Calculated properties

| formula | space group | system | functional | remark | mean atomic volume [Å³/atom] |
|---|---|---|---|---|---|
| Ni2Co3Pd | P-6m2 | -1.5% biaxial strain in the (11-20) plane | HSE06 | doubtful: the run may have ended in a false, metastable or unconverged electronic or spin state | 12.7 |